Computed values

With r2SCAN, we obtain for IrSr2BaO6 [P21/c] a mean electron effective mass of 5.30 m_e.
With r2SCAN, we obtain for RhTiSi [P21/m] an electrons per atom (filled shells, Ti 3d) of 2.9, a band centre from the Fermi level (filled shells, Ti 3d) of -1.90 eV, an electrons per atom (filled shells, Rh 4d) of 8.4, a band centre from the Fermi level (filled shells, Rh 4d) of -3.27 eV, an electrons per atom (filled shells, Si 3p) of 3.0 and a band centre from the Fermi level (filled shells, Si 3p) of -3.69 eV.
Calculations on chalcopyrite FeCuS2 with PBEsol+DMFT (remark: not the ground state) yield a largest lasting moment of a d shell in the paramagnet of 1.157 μB, a largest instantaneous moment of a d shell of 2.134 μB and a mass enhancement of the quasiparticles of 2.045.
With r2SCAN, we obtain for Pd2Nb5 [I4/mmm] a width of hyperbolic range of 0.00 eV and a mean interband ε2 from 800 to 2500 nm of 52.